Calculated properties

CdP2O6 (cadmium metaphosphate) in P2_12_12_1, No. 19 was studied in r2SCAN meta-GGA, where its distance between the nearest phosphorus and oxygen atoms equals 1.48 Å and its distance between the nearest cadmium and oxygen atoms equals 2.19 Å.